First-principles data

Ca2CdH6 (I4/mmm) / SevenNet-l3i5 (machine-learned potential) (remark: doubtful: it relaxed to a cell whose proportions differ from the given one's by over 8%) / unit cell volume (Z = 2) 208.4 Å³